{"formula": "BiSc2SbO6", "sg": "R3", "xc": "DFT (r2SCAN)", "volumetric mass density [g cm⁻³]": 5.87, "formation energy with respect to competing phases [meV atom⁻¹]": 76, "cohesive energy [eV atom⁻¹]": 5.53}
{"formula": "Li3Pu2Cl8", "sg": "P-1", "xc": "r2SCAN shifted to the HSE06 gap", "refractive index for 589 nm light polarised at an angle of 34° to the b-axis": 1.73, "index of refraction at 589 nm for light polarized 40° from the c-axis": 1.94, "refractive index at 589 nm in a direction 36° from the a axis": 1.94}